Calculated properties

ordered ZnS0.5Se0.5 (P-4m2, #115), under biaxial strain of +3% in the (001) plane
functional: Stillinger-Weber (force field)
strain energy per atom: 11.84 meV per atom
average in-plane normal stress (+ tensile, − compressive): 2.917 GPa